| compound | space group | theory | result |
|---|---|---|---|
| ZnO | Pbca | r²SCAN+D4 | unit-cell volume (16 atoms) 196.0 Å³ |
| hexagonal ReOs3 | P63/mmc, #194 | PBEsol | unit cell volume (8 atoms) 112.2 Å³; volume per atom 14.02 Å³ |
| SrAgF6 | R-3m | r²SCAN | unit cell volume (hexagonal axes, Z = 3) 321.1 Å³ |
| Ge5Si2C5 | Pm | PBEsol | unit cell volume 157.9 Å³; number of formula units Z 1 |